DFT results

| Formula | Symmetry | Theory | Result |
|---|---|---|---|
| Co₃Pt | Cmmm | MACE-MPA-0 (machine-learned potential) | volume of the unit cell 99.00 Å³; number of formula units Z 2 |
| Zn₄K₃RbBr₁₂ | R32 | r²SCAN+rVV10 | volume of the unit cell (hexagonal axes) 2430 Å³; number of formula units Z 3 |
| strontium disulfide (SrS₂) | I4/mcm | r²SCAN | volume of the unit cell (Z = 4) 288.4 Å³; volume per atom 24.03 Å³ |
| Ga₂Cr₃V₃ | Pmm2 | r²SCAN | volume of the unit cell 107.8 Å³; number of atoms in the cell 8; volume per atom 13.48 Å³ |
| half-Heusler BiPtDy | - | PBE | volume of the unit cell 311.5 Å³; number of formula units Z 4 |
| Ca5Au2O8 | I4/mmm | WC | volume of the unit cell (30 atoms) 392.1 Å³ |
| PbGe₃Te₄ | Cm | PBEsol | volume of the unit cell 449.8 Å³; number of formula units Z 2 |
| Ce₅B₂N₆ | C2/m | r²SCAN | volume of the unit cell 368.4 Å³; number of atoms in the cell 26; volume per atom 14.17 Å³ |